First-principles data

potassium thioantimonite (K3SbS3) in R3m; r2SCAN; theoretical lowest direct bandgap: 3.12 eV
PbTlTe2Cl2 in P4mm, wavelength: 1550, thickness: 10; r2SCAN; 1550 nm reflectivity contrast between light polarizations: 73 points